Rb2N2Se (C2/c) was studied in DFT-HSE06, where its theoretical band-gap energy equals 2.51 eV.

BaZn3Ga (I4mm) was studied in r²SCAN+SOC (remark: doubtful: it includes the strain energy of another functional's geometry), where its formation energy per atom equals -0.29 eV atom⁻¹.

tetragonal perovskite SrRuO3 (I4/mcm) was studied in DFT-r2SCAN, where its percent expansion of the a axis for 1% volume expansion equals 0.36 and its percentage change in lattice constant c for a volume change of 1% equals 0.28.

Within DFT-r2SCAN, Sr2Au3Sn5 (Ibam) is found to have a formation energy per atom of -0.52 eV atom⁻¹.

Al4Te3SeAt4 (P1) (at 0.5 GPa) was studied in r²SCAN+D3(BJ), where its softest optical mode frequency at q = 0 (negative if unstable) equals 24.72 cm-1.

PdCu4Ni2 (P-1) was studied in DFT-PBEsol, where its Debye temperature from elastic constants equals 387.7 K.

Within DFT-HSE06, a neutral missing oxygen atom (v_O) in ScIn(AsO4)2 (C2/m) is found to have a change in net spin moment caused by a single vacancy of 0.00 Bohr magnetons.

Ta2Nb3B6 (Cmmm) was studied in DFT-r2SCAN, where its modulus of rigidity equals 221 GPa and its modulus of elasticity in tension equals 529 GPa.

Within DFT-r2SCAN, a neutral Al vacancy in Co2GaAl (P4/mmm) (Al-rich) (remark: ends as Co on Al's site beside a vacancy of Co) is found to have a ΔEf of 2.36 eV.

Y2Ni3CuGa4 (P-4m2) was studied in DFT-r2SCAN, where its Y 4d contribution to N(EF) in states per eV per Y atom equals 0.83, its Ni 3d contribution to N(EF) in states per eV per Ni atom equals 0.63, its Cu 3d contribution to N(EF) in states per eV per Cu atom equals 0.14, its Ga 4s contribution to N(EF) in states per eV per Ga atom equals 0.049 and its Ga 4p contribution to N(EF) in states per eV per Ga atom equals 0.49.

CoSc7Br12 (R-3) was studied in HSE06 + spin-orbit coupling (remark: The electrons are so heavy that they may hop rather than move in bands, which the calculation assumes), where its relaxation-time-normalized electrical conductivity of the undoped crystal parallel to the a axis at 300 K equals 3.3e-05 ×10¹⁸ per Ω m s, its relaxation-time-normalized electrical conductivity of the undoped crystal parallel to the a axis at 600 K equals 0.024 ×10¹⁸ per Ω m s, its relaxation-time-normalized electrical conductivity of the undoped crystal parallel to the a axis at 900 K equals 0.21 ×10¹⁸ per Ω m s, its intrinsic σ/τ along c at 300 K equals 3.8e-05 ×10¹⁸ per Ω m s, its intrinsic σ/τ along c at 600 K equals 0.027 ×10¹⁸ per Ω m s and its intrinsic σ/τ along c at 900 K equals 0.24 ×10¹⁸ per Ω m s.

Within DFT-r2SCAN, Ag2HgSiSeS3 (Cm) (remark: signs depend on the cell's orientation) is found to have an optical-phonon contribution to the Pockels tensor element r11 of -4.79 pm/V, an optical-phonon contribution to the Pockels tensor element r42 of 5.59 pm/V, an optical-phonon contribution to the Pockels tensor element r13 of -4.34 pm/V, an optical-phonon contribution to the Pockels tensor element r23 of 4.30 pm/V, an optical-phonon contribution to the Pockels tensor element r51 of -3.27 pm/V and an optical-phonon contribution to the Pockels tensor element r31 of -0.50 pm/V.

Within r²SCAN+rVV10 with HSE06 band edges, Fm-3m Mg2Si(110) on R-3m NiBr2(0001) is found to have a valence band discontinuity ΔEv (positive if higher in Mg2Si) of 2.11 eV and a conduction band discontinuity ΔEc (positive if higher in Mg2Si) of -0.63 eV.

Ga on Zr's site in ZrO2 (Pca21) (in the growth that favours it most) was studied in r²SCAN with HSE06 band edges (remark: further charges may be stable), where its defect formation energy of the +1 charge state for EF at the valence band edge equals 1.36 eV, its defect formation energy of the 0 charge state for EF at the valence band edge equals 2.59 eV and its defect formation energy of the -1 charge state for EF at the valence band edge equals 3.55 eV.

Se vacancy in Zn4Se3S (R3m) (site 3a at 0 0 0.81) was studied in DD-RSH-CAM (remark: further charges may be stable), where its ε(0/2+) − Ev equals 1.75 eV, its Ec − ε(0/2+) equals 1.34 eV, its ε(2-/0) − Ev equals 2.92 eV and its Ec − ε(2-/0) equals 0.18 eV.

Within r²SCAN+rVV10, cubic GeTe(111) deposited on orthorhombic SrV2O6(100) is found to have a work of separation W_sep of 0.233 J m-2, a shortest distance across the interface of 1.94 Å and a dipole potential step across the interface of -1.58 eV.

PbMn2I6 (C2/m) was studied in r²SCAN+U+rVV10 shifted to the HSE06 gap, where its refractive index n (λ → ∞) equals 2.28, its optical dielectric constant equals 5.20, its n at 589 nm equals 2.41, its optical birefringence (λ → ∞) equals 0.111, its 589 nm birefringence equals 0.142 and its Abbe no. equals 13.

AgZnIn3 (P2_1/m) was studied in DFT-r2SCAN, where its density of states at the Fermi energy equals 0.32 per eV per atom.

Experimentally, BaMnO3 (hexagonal, P63/mmc) has an ordered moment of 3 μB (for Mn, 1.8 K). 15R-BaMnO3 was studied in DFT-HSE06, where its largest unsigned sphere-projected magnetic moment among manganese sites equals 2.62 Bohr magnetons.

RbPb3Cl7 (C2/m) was studied in r²SCAN+rVV10, where its electric field gradient Vzz at Rb equals -5.39 ×10²¹ V/m², its asymmetry parameter of the electric field gradient at Rb equals 0.28, its size of the Rb NMR quadrupolar coupling CQ equals 17.4 MHz and its highest zero-field quadrupole resonance frequency of the Rb nuclei equals 8.82 MHz.

Within DFT-r2SCAN, TaNiP (Pnma) is found to have a theoretical E_gap with SO coupling of 0.00 eV.

A self-trapped electron in Pb4O(BO3)(PO4) (P21/c) was studied in DFT-r2SCAN, where its self-trapping energy equals 0.60 eV, its energy level below the conduction band minimum equals 2.06 eV, its strain energy of the distorted lattice equals 1.46 eV and its migration barrier equals 0.35 eV.

Within PBEsol+DMFT at 600 K with a fixed double counting, Mn3Al2B3 (Cmcm) (double counting: fixed, bands: pbesol, kelvin: 600) is found to have a magnetic-ion contribution to the states at the poorer edge of the DMFT gap (0 if there is no gap or a wide band sets it) of 0.00 %.

Within r²SCAN+rVV10, YTeCl (Pmmn) is found to have a size of the Cl NMR quadrupolar coupling CQ of 8.42 MHz and a highest zero-field quadrupole resonance frequency of the Cl nuclei of 4.58 MHz.

A bismuth antisite on the lutetium site (Bi_Lu) in LuBi(BO3)2 (R-3) was studied in r²SCAN with HSE06 band edges (remark: further charges may be stable), where its zero-phonon transition energy for hole capture by the q = -4 defect equals 3.61 eV, its relaxation energy E_rel (hole capture, initial charge -4) equals 1.52 eV, its average phonon energy for hole capture in charge state -4 equals 31 meV, its classical hole capture barrier (q = -4) equals 0.72 eV, its luminescence band maximum for radiative capture of a hole by the defect with charge -4 equals 2.09 eV and its PL FWHM (300 K, hole capture, initial charge -4) equals 0.70 eV.

Within DFT (LDA), KHF2 (R-3m) is found to have a theoretical band-gap energy of 6.66 eV.

Within SCAN+rVV10, the (110) KO surface (Cmce) (9.6 Å thick film) is found to have a valence band maximum below the vacuum level of 2.38 eV.

An oxygen-on-arsenic substitution adjacent to a silicon-on-gallium substitution (O_As–Si_Ga) in GaAs was studied in DFT-r2SCAN, where its minimum energy found with respect to the nearest pair for charge +2 and defect–defect distance 4.7 Å equals 0.28 eV.

Within PBEsol+DMFT at 600 K with a fixed double counting, paramagnetic, NbFeB (P-62m) is found to have a paramagnetic DMFT band gap of 0.0 eV, a DMFT quasiparticle mass enhancement m*/mb of 1.65, a DMFT electronic specific heat coefficient per formula unit of 7.1 mJ/(mol K²), a DMFT instantaneous local magnetic moment of 1.804 Bohr magnetons and a long-time μ_loc (DMFT) of 0.51 Bohr magnetons.

Within DFT-r2SCAN, ZrMn2Ga4 (I4/mmm) is found to have a formation energy per atom of -0.35 eV atom⁻¹.

LaNbF7 (P2_1/c) was studied in r²SCAN+rVV10, where its formation energy per atom equals -3.84 eV atom⁻¹.

Within r²SCAN with HSE06 band edges, a tantalum antisite on the lithium site (Ta_Li) in LiNbO3-type LiTaO3 (remark: further charges may be stable) is found to have a zero-phonon transition energy for hole capture by the q = +3 defect of 4.33 eV, a relaxation energy E_rel (hole capture, initial charge +3) of 1.05 eV, an average phonon energy for hole capture in charge state +3 of 77 meV, a Huang–Rhys factor (lower bound) for hole capture in the +3 charge state of 13.7, a classical hole capture barrier (q = +3) of 2.54 eV and a luminescence band maximum for radiative capture of a hole by the defect with charge +3 of 3.27 eV.